First-principles data

PET-OMAD-S (machine-learned potential) predicts that Mg6Pd8BiAs (P2/m) (remark: without LO-TO splitting) has a top optical phonon of 289 cm⁻¹. r2SCAN meta-GGA gives Cd3HgS2Te2 (P3m1) (+2% uniaxial strain along [0001], other dimensions held) (remark: without LO-TO splitting) a top optical phonon of 266 cm⁻¹. GGA-PBEsol gives LaRu2Si2B (P4/mmm) (remark: without LO-TO splitting) a top optical phonon of 585 cm⁻¹. r2SCAN+D3(BJ)-ATM predicts that RbHS (Cmcm) (under an applied pressure of 6 GPa) (remark: without LO-TO splitting) has a top optical phonon of 2738 cm⁻¹. GGA-PBEsol gives Mg2Hg2Se3Te (R3m) (remark: without LO-TO splitting) a top optical phonon of 302 cm⁻¹. r2SCAN meta-GGA predicts that Pb4IF7 (Cmcm) (remark: has imaginary modes; without LO-TO splitting) has a top optical phonon of 368 cm⁻¹. GGA-PBEsol gives NbCoMo4 (Cmm2) (remark: without LO-TO splitting) a top optical phonon of 273 cm⁻¹. PBEsol+U predicts that Ni5O8 (C2/m) (remark: without LO-TO splitting) has a top optical phonon of 681 cm⁻¹. GGA-PBEsol predicts that Sc4Zr (I4/m) (remark: without LO-TO splitting) has a top optical phonon of 215 cm⁻¹. GGA-PBEsol gives MgHg2Zn5S8 (P3m1) (remark: without LO-TO splitting) a top optical phonon of 395 cm⁻¹. r2SCAN meta-GGA predicts that BaHo2ZnO5 (Pnma) (remark: without LO-TO splitting) has a top optical phonon of 610 cm⁻¹. r2SCAN meta-GGA gives wurtz-stannite AgCd2GaS4 (remark: without LO-TO splitting) a top optical phonon of 348 cm⁻¹. GGA-PBEsol gives CuSn2 (Fm-3m) (remark: without LO-TO splitting) a top optical phonon of 133 cm⁻¹. HSE06 hybrid DFT predicts that CrB-type YSi (Cmcm) (-1.5% (100) biaxial strain) (remark: without LO-TO splitting) has a top optical phonon of 368 cm⁻¹. r2SCAN+rVV10 predicts that Ag2S3 (Fdd2) (remark: has imaginary modes; without LO-TO splitting) has a top optical phonon of 446 cm⁻¹. HSE06 hybrid DFT gives HfRh2Cu (P4/mmm) (remark: without LO-TO splitting) a top optical phonon of 217 cm⁻¹. HISS predicts that Al2P (P-3m1) (remark: without LO-TO splitting) has a top optical phonon of 396 cm⁻¹. GGA-PBEsol predicts that Sr4Ga2Al (R-3m) (remark: without LO-TO splitting) has a top optical phonon of 183 cm⁻¹. PET-OMAD-S (machine-learned potential) predicts that Ag2CuSbTe4 (I-42m) (uniaxial strain ε = +2% along [100]) (remark: without LO-TO splitting) has a top optical phonon of 174 cm⁻¹. DFT-LDA predicts that CdZn2SeTe2 (P2) (uniaxial strain ε = +2.4% along [010]) (remark: without LO-TO splitting) has a top optical phonon of 204 cm⁻¹. GGA-PBEsol gives BiCrO3 (R3c) (remark: without LO-TO splitting) a top optical phonon of 666 cm⁻¹. r2SCAN meta-GGA gives K4HClBr2 (P2/m) (remark: without LO-TO splitting) a top optical phonon of 485 cm⁻¹. r2SCAN+rVV10 predicts that LaMgInTe3 (Cmcm) (remark: has imaginary modes; without LO-TO splitting) has a top optical phonon of 278 cm⁻¹. GGA-PBEsol gives VRhSn (F-43m) (at the lattice parameters of TaRhSn) (remark: without LO-TO splitting) a top optical phonon of 199 cm⁻¹.